First-principles data

crystal  space group  system  theory  number of unpaired electrons in the +1 charge state  number of unpaired electrons in the 0 charge state
Na2PdO2  Immm  V on Pd's site  r2SCAN with HSE06 band edges  0.00  1